{"formula": "chalcopyrite copper aluminum diselenide", "sg": "I-42d", "xc": "full matrix elements in PBEsol, on HSE06's bands", "electron mobility from full matrix elements [cm²/(V s)]": 1000}
{"formula": "AgZn2AlO4", "sg": "I-42m", "xc": "full matrix elements in PBEsol, on HSE06's bands", "electron mobility from full matrix elements [cm²/(V s)]": 160}
{"formula": "rock-salt barium oxide", "xc": "full matrix elements in PBEsol, on HSE06's bands", "electron mobility from full matrix elements [cm²/(V s)]": 45, "hole mobility from full matrix elements [cm²/(V s)]": 11}